{"compound": "YC", "space_group": "R-3m", "method": "PET-OMAD-S (machine-learned potential)", "cell volume (hexagonal axes, 12 atoms) [Å³]": 187.8, "volume per atom [Å³]": 15.65}
{"compound": "WScBaKO₆", "space_group": "F4̄3m, #216", "method": "PBEsol", "cell volume (40 atoms) [Å³]": 524.8}